{"formula": "monoclinic LaTaO4", "case": "O vacancy defect (VO), site multiplicity 4, Wyckoff letter e, coordinates 0.16 -0.01 0.14", "xc": "r2SCAN with HSE06 band edges", "remark": "further charges may be stable", "no-phonon line energy for hole trapping by the defect in charge state +1 [eV]": 3.97, "mean phonon energy ħω for hole capture at q = +1 [meV]": 49, "luminescence peak if a centre of charge +1 captures a hole radiatively [eV]": 2.63}
{"formula": "LiFePO4", "sg": "Pnma", "case": "at 300 K", "xc": "r2SCAN+U", "lattice thermal conductivity (k_L) [W/(m·K)]": 3.2, "monoisotopic lattice thermal conductivity [W/(m·K)]": 3.3, "κ_ph with boundary scattering for 100 nm grains [W/(m·K)]": 2.7, "lattice contribution to the thermal diffusivity [mm²/s]": 1.2, "C_V per unit volume [MJ/(m³ K)]": 2.74}
{"formula": "K2Na2P4O12·2H2O", "sg": "P-1", "xc": "HSE06 hybrid DFT", "calculated minimum direct energy gap [eV]": 7.38, "calculated E_g (with SOC) [eV]": 7.33}
{"formula": "MgZnSe2", "sg": "Pna21", "case": "at 300 K", "xc": "r2SCAN+rVV10", "wavenumber below which vibrational modes carry 50% of the heat current [cm-1]": 40, "wavenumber below which vibrational modes carry 90% of the heat current [cm-1]": 89}
{"formula": "Ba3Nb5O15", "sg": "P4/mbm", "xc": "r2SCAN+DMFT at 600 K", "magnetic-ion character at the poorer band edge in DMFT, set to 0 if gapless or if a wide band determines the gap [%]": 0.00}
{"formula": "CaFe2O4-type SrY2O4", "xc": "r2SCAN meta-GGA", "bulk modulus K [GPa]": 121}
{"formula": "film of Fm-3m NdS(100) on R-3m RbLuSe2(11-20), fit 2", "xc": "r2SCAN+rVV10", "remark": "this method failed a lab check: work of separation", "interfacial work of separation [J m-2]": 0.636}
{"formula": "NbPtS2Se2", "sg": "Pm", "case": "atomically thin sheet, 2-layer", "xc": "rVV10", "cleaving energy [J m-2]": 0.51}
{"formula": "Ca8Rh2Ag", "sg": "Cm", "xc": "r2SCAN meta-GGA", "Bader partial charge averaged over Ca sites [e]": 1.12, "Bader partial charge averaged over Rh sites [e]": -3.36, "Bader partial charge averaged over Ag sites [e]": -2.24}
{"formula": "Tl2CeBr6", "sg": "R-3", "xc": "r2SCAN+rVV10", "exfoliation energy per unit area [meV/Å²]": 13.4, "exfoliation energy [meV per atom]": 77, "ionisation energy of the monolayer [eV]": 7.21}
{"formula": "CuInZrSeS2", "sg": "Cmcm", "xc": "r2SCAN meta-GGA", "electron effective mass along a [mₑ]": 0.33, "m_e*[001] [mₑ]": 2.0, "electron mass parallel to the b-axis [mₑ]": 9.3}
{"formula": "Ba2Rh2Sb", "sg": "C2/c", "xc": "r2SCAN+rVV10", "N(E_F) including spin-orbit coupling [per eV per atom]": 0.20}
{"formula": "CuAlTe2", "sg": "P42/m", "xc": "DFT (PBEsol)", "volume per atom [Å³/atom]": 29.8}
{"formula": "CuGaSn", "sg": "Fmmm", "xc": "PET-OMat-S (machine-learned potential)", "lowest Γ-point phonon frequency excluding acoustic modes (imaginary reported as negative) [cm-1]": 64.99}
{"formula": "Hf3Ga2Al2", "sg": "Immm", "xc": "r2SCAN meta-GGA", "Al quadrupolar coupling constant C_Q (absolute value) [MHz]": 4.95, "highest Al NQR frequency [MHz]": 1.45}
{"formula": "SrAg5Sn2", "sg": "Immm", "xc": "r2SCAN meta-GGA", "absorption cross section per particle volume (C_abs/V) for a small sphere immersed in water, 400 to 700 nm [μm²/μm³]": 27, "absorption cross section per particle volume (C_abs/V) for a small sphere immersed in water, 700 to 1350 nm [μm²/μm³]": 5.6}